## Ge3Si (R3m)
DFT-PBEsol results
entropy at 298.15 K: 114.40 J/(mol K)

## AsNi (P-6m2)
DFT-r2SCAN results
energy above hull: 81 meV/atom
cohesive energy: 3.98 eV/atom
states at Fermi level: 0.56 per eV per atom
unenhanced Sommerfeld coefficient: 2.66 mJ/(mol K²)
density: 7.75 g/cm³
experiment: AsNi (niccolite, P63/mmc): density = 7.57 g/cm³ (273 K)

## TiZn3 (P63/mmc)
PBEsol+DMFT results
electronic heat capacity coefficient γ: 5.960 mJ/(mol K²)

## Os3W (P63/mmc)
DFT-r2SCAN results
energy above hull: 0.0 meV/atom
cohesive energy: 8.13 eV/atom
states at Fermi level: 0.79 per eV per atom
unenhanced Sommerfeld coefficient: 7.48 mJ/(mol K²)
density: 21.68 g/cm³
formation energy with spin-orbit coupling: -0.058 eV/atom

## ordered ZrGa0.5Al1.5 (R-3m)
DFT-r2SCAN results
energy above hull: 12 meV/atom
cohesive energy: 4.78 eV/atom
states at Fermi level: 0.20 per eV per atom
unenhanced Sommerfeld coefficient: 1.44 mJ/(mol K²)
density: 5.31 g/cm³

## As4BeCdSn2 (I-4)
DFT-r2SCAN results
lowest optical phonon at the zone centre (negative if imaginary): 63.29 cm⁻¹
mean linear thermal expansion coefficient at 300 K: 5.894 10⁻⁶/K
mean Grüneisen parameter at 300 K: 0.718
heat capacity at constant pressure at 300 K: 184.08 J/(mol K)
entropy at 298.15 K: 272.08 J/(mol K)

## GaHoPd (Pnma)
DFT-r2SCAN results
energy above hull: 0.0 meV/atom
states at Fermi level: 0.53 per eV per atom
unenhanced Sommerfeld coefficient: 3.75 mJ/(mol K²)
density: 9.84 g/cm³

## B27 SiTi
PET-OMAD-S (machine-learned potential) results
lowest optical phonon at the zone centre (negative if imaginary): 170.8 cm⁻¹
mean linear thermal expansion coefficient at 300 K: 8.450 10⁻⁶/K
mean Grüneisen parameter at 300 K: 1.517
heat capacity at constant pressure at 300 K: 42.64 J/(mol K)
entropy at 298.15 K: 40.98 J/(mol K)
experiment: linear thermal expansion coefficient = 8.8 10⁻⁶/K (293 to 643 K), heat capacity = 45.4 J/(mol K) (298 K), standard entropy = 49 J/(mol K) (orthorhombic, 298 K)

## Pt5Rh (P4/mmm), biaxial ε_∥ = +3%, (001) plane
PBEsol+DMFT results
electronic heat capacity coefficient γ: 30.726 mJ/(mol K²)

## IrPdZnSn (I-4m2)
PBEsol+DMFT results
electronic heat capacity coefficient γ: 3.164 mJ/(mol K²)

## Sc6IrSe2 (P-62m)
DFT-r2SCAN results
energy above hull: 96 meV/atom
cohesive energy: 5.07 eV/atom
states at Fermi level: 0.93 per eV per atom
unenhanced Sommerfeld coefficient: 19.80 mJ/(mol K²)
density: 5.70 g/cm³
formation energy with spin-orbit coupling: -1.029 eV/atom

## Co2NiP6Si3 (C2), biaxial ε_∥ = +1.2%, (010) plane
PBEsol+DMFT results
electronic heat capacity coefficient γ: 20.51 mJ/(mol K²)

## amorphous Si77H12N11 at 2.251 g/cm³
r²SCAN+rVV10 results
remark: a learned potential made the glass
vibrational entropy at 300 K: 2.09 k_B per atom
zero-point energy: 84.5 meV/atom

## AlPd2Pt (P4/mmm)
PBEsol+DMFT results
electronic heat capacity coefficient γ: 6.176 mJ/(mol K²)

## (010) MoTa3 surface (P21/m), 6.9 Å slab
PBEsol+DMFT results
electronic heat capacity coefficient γ: 10.692 mJ/(mol K²)

## Cu3Ni4 (I4/mmm), +1.5% biaxial strain in (001), no Poisson relaxation
PBEsol+DMFT results
electronic heat capacity coefficient γ: 68.908 mJ/(mol K²)

## Hf2RuW (P4/mmm)
PBEsol+DMFT results
electronic heat capacity coefficient γ: 6.792 mJ/(mol K²)

## CoPtZn2 (Fm-3m)
DFT-r2SCAN results
energy above hull: 61 meV/atom
cohesive energy: 3.66 eV/atom
states at Fermi level: 0.27 per eV per atom
unenhanced Sommerfeld coefficient: 2.52 mJ/(mol K²)
density: 12.03 g/cm³
formation energy with spin-orbit coupling: -0.308 eV/atom

## As2BaO8V (P21/c)
r²SCAN+U results
vibrational entropy (50 K): 28 J/(mol K)
vibrational entropy (100 K): 79 J/(mol K)
vibrational entropy (200 K): 176 J/(mol K)
vibrational entropy (298 K): 256 J/(mol K)
vibrational entropy (600 K): 428 J/(mol K)
vibrational entropy (1000 K): 571 J/(mol K)

## Cl4GaNa (P212121)
r²SCAN+rVV10 results
vibrational entropy (50 K): 35.4 J/(mol K)
vibrational entropy (100 K): 89.4 J/(mol K)
vibrational entropy (200 K): 169.2 J/(mol K)
vibrational entropy (298 K): 222.6 J/(mol K)
vibrational entropy (600 K): 323.4 J/(mol K)
vibrational entropy (1000 K): 398.4 J/(mol K)

## Au4BiIn3Sr2 (P-4m2)
DFT-r2SCAN results
energy above hull: 77 meV/atom
cohesive energy: 3.25 eV/atom
states at Fermi level: 0.45 per eV per atom
unenhanced Sommerfeld coefficient: 10.6 mJ/(mol K²)
density: 9.71 g/cm³
formation energy with spin-orbit coupling: -0.567 eV/atom

## CoHf2Pt (P21/m)
PBEsol+DMFT results
electronic heat capacity coefficient γ: 7.316 mJ/(mol K²)

## Ba2MnNbO6 (I4/mmm)
r²SCAN+U results
isochoric heat capacity (50 K): 37 J/(mol K)
isochoric heat capacity (100 K): 95 J/(mol K)
isochoric heat capacity (200 K): 169 J/(mol K)
isochoric heat capacity (298 K): 204 J/(mol K)
isochoric heat capacity (600 K): 236 J/(mol K)
isochoric heat capacity (1000 K): 244 J/(mol K)

## BBaGaIr2 (I4mm)
DFT-r2SCAN results
energy above hull: 28 meV/atom
cohesive energy: 5.66 eV/atom
states at Fermi level: 0.13 per eV per atom
unenhanced Sommerfeld coefficient: 1.60 mJ/(mol K²)
density: 10.01 g/cm³
formation energy with spin-orbit coupling: -0.581 eV/atom

## Co3AuAl4 (P3m1)
PBEsol+DMFT results
electronic heat capacity coefficient γ: 56.104 mJ/(mol K²)

## CaIn3 (I4/mmm)
DFT-r2SCAN results
energy above hull: 82 meV/atom
cohesive energy: 2.68 eV/atom
states at Fermi level: 0.49 per eV per atom
unenhanced Sommerfeld coefficient: 4.56 mJ/(mol K²)
density: 6.08 g/cm³

## Ca3LaPt8 (R3m)
DFT-r2SCAN results
energy above hull: 3 meV/atom
cohesive energy: 5.70 eV/atom
states at Fermi level: 0.83 per eV per atom
unenhanced Sommerfeld coefficient: 23.5 mJ/(mol K²)
density: 13.25 g/cm³
formation energy with spin-orbit coupling: -1.042 eV/atom

## STi3 (I-4)
DFT-r2SCAN results
energy above hull: 24 meV/atom
cohesive energy: 5.15 eV/atom
states at Fermi level: 0.83 per eV per atom
unenhanced Sommerfeld coefficient: 7.88 mJ/(mol K²)
density: 4.88 g/cm³

## Rh8Ru, (100)-oriented film, parent-cubic {110} orientation, with a thickness of about 8 Å
PBEsol+DMFT results
electronic heat capacity coefficient γ: 35.289 mJ/(mol K²)

## As2V (C2/m)
DFT-r2SCAN results
energy above hull: 7 meV/atom
cohesive energy: 3.90 eV/atom
states at Fermi level: 0.13 per eV per atom
unenhanced Sommerfeld coefficient: 0.90 mJ/(mol K²)
density: 6.95 g/cm³

## AuCo2La5 (I4/mcm)
DFT-r2SCAN results
energy above hull: 68 meV/atom
cohesive energy: 4.27 eV/atom
states at Fermi level: 0.72 per eV per atom
unenhanced Sommerfeld coefficient: 13.52 mJ/(mol K²)
density: 7.83 g/cm³
formation energy with spin-orbit coupling: -0.217 eV/atom

## AgCuIn2Se4 (I-4)
r²SCAN+rVV10 results
isochoric heat capacity (50 K): 84.8 J/(mol K)
isochoric heat capacity (100 K): 145.6 J/(mol K)
isochoric heat capacity (200 K): 182.4 J/(mol K)
isochoric heat capacity (298 K): 191.2 J/(mol K)
isochoric heat capacity (600 K): 197.6 J/(mol K)
isochoric heat capacity (1000 K): 199.2 J/(mol K)